First-principles data

Sc₂AuZn [P4/mmm]
functional: r²SCAN
mean Bader charge (Sc): 1.56 e
mean Bader charge (Au): -2.03 e
mean Bader charge (Zn): -1.10 e

Bi₆IrO₁₂ [R-3]
functional: r²SCAN
mean Bader charge (Bi): 1.97 e
mean Bader charge (Ir): 2.24 e
mean Bader charge (O): -1.17 e

ZrIr₄Sn₆ [I-42m]
functional: r²SCAN
mean Bader charge (Zr): 1.61 e
mean Bader charge (Ir): -1.27 e
mean Bader charge (Sn): 0.58 e

MgNi₂P [Cmcm]
functional: r²SCAN
mean Bader charge (Mg): 1.63 e
mean Bader charge (Ni): -0.37 e
mean Bader charge (P): -0.88 e

Ca₂AuGe₃ [Fmmm]
functional: r²SCAN
mean Bader charge (Ca): 1.43 e
mean Bader charge (Au): -1.11 e
mean Bader charge (Ge): -0.59 e

HfPdAg [I4mm]
functional: r²SCAN
mean Bader charge (Hf): 1.74 e
mean Bader charge (Pd): -1.06 e
mean Bader charge (Ag): -0.68 e

molybdenum(VI) oxide [Pc]
functional: r²SCAN
mean Bader charge (Mo): 2.88 e
mean Bader charge (O): -0.96 e

silver telluride [P2₁2₁2₁]
functional: r²SCAN
mean Bader charge (Ag): 0.16 e
mean Bader charge (Te): -0.33 e

Pt₂ZnAl₂ [P-3m1]
functional: r²SCAN
mean Bader charge (Pt): -2.34 e
mean Bader charge (Zn): 0.55 e
mean Bader charge (Al): 2.07 e

MgSc₄S₅ [I4/m]
functional: r²SCAN
mean Bader charge (Mg): 1.71 e
mean Bader charge (Sc): 1.63 e
mean Bader charge (S): -1.65 e

Ca₂NiGe [R3m]
functional: r2SCAN+rVV10
mean Bader charge (Ca): 1.04 e
mean Bader charge (Ni): -0.90 e
mean Bader charge (Ge): -1.18 e

Y₃Ga₂Al₃ [Cmcm]
functional: r²SCAN
mean Bader charge (Y): 1.47 e
mean Bader charge (Ga): -1.94 e
mean Bader charge (Al): -0.17 e

BaAg₂SiTe₂S₂ [C2]
functional: r2SCAN+rVV10
mean Bader charge (Ag): 0.24 e
mean Bader charge (Ba): 1.47 e
mean Bader charge (Si): 1.93 e
mean Bader charge (Te): -0.65 e
mean Bader charge (S): -1.29 e

Mg₅BiSb₂ [Immm]
functional: r2SCAN+rVV10
mean Bader charge (Mg): 1.46 e
mean Bader charge (Bi): -2.20 e
mean Bader charge (Sb): -2.55 e

Rb₂Zn₅As₄ [Cmcm]
functional: r²SCAN
mean Bader charge (Rb): 0.76 e
mean Bader charge (Zn): 0.54 e
mean Bader charge (As): -1.05 e

NbW₃Mo₂ [Imma]
functional: r²SCAN
mean Bader charge (Nb): 0.74 e
mean Bader charge (W): -0.17 e
mean Bader charge (Mo): -0.11 e